At the r²SCAN+D3(BJ) level, lithium tetraselenophosphate (space group I-42m) shows a cell volume V of 357.4 Å³ and a number of formula units Z of 2.
According to r²SCAN, KCoP (space group P4/nmm) has a cell volume V (6 atoms) of 147.8 Å³ and a volume per atom of 24.64 Å³.
At the r²SCAN+rVV10 level, SrMg5Bi4 (space group P-3m1) shows a cell volume V (10 atoms) of 296.0 Å³.
At the SevenNet-l3i5 (machine-learned potential) level, ordered In0.5Al0.5As0.75Sb0.25 (space group Cm) shows a cell volume V (16 atoms) of 450.5 Å³.
According to r²SCAN+rVV10, cobalt(III) oxyhydroxide (space group Pmn2_1) has a cell volume V of 107.8 Å³ and a number of formula units Z of 4.
At the r²SCAN+D3(BJ) level, NaTaO2 (space group P6_3/mmc) shows a cell volume V of 85.45 Å³ and a number of formula units Z of 2.
At the r²SCAN level, ZrFe3 (space group P63/mmc) shows a cell volume V (Z = 6) of 343.2 Å³ and a volume per atom of 14.30 Å³.
According to MEAM (force field), WNi8 (space group I4/mmm) has a cell volume V (18 atoms) of 204.1 Å³.
At the r²SCAN level, Sr2Ir3O8 (space group R-3m) shows a cell volume V (hexagonal axes) of 548.7 Å³ and a number of formula units Z of 3.
At the GGA-PBEsol level, Ag6InSi (space group P4/mmm) shows a cell volume V of 135.2 Å³, a number of atoms in the cell of 8 and a volume per atom of 16.90 Å³.
At the PET-OMat-S (machine-learned potential) level, SrCa2Ga2As4 (space group C2/m) shows a cell volume V of 489.5 Å³ and a number of atoms in the cell of 18.
According to r²SCAN, TiWPb (space group P4/nmm) has a cell volume V (Z = 2) of 125.2 Å³.